[r2SCAN] RbCuCoF5 (space group Imma) (remark: another spin order may be lower): magnetic moment = 3.15 μB per formula unit
[rev-vdW-DF2] MnP2Se2 (space group P-3m1) (remark: another spin order may be lower): net magnetic moment = 2.06 μB per formula unit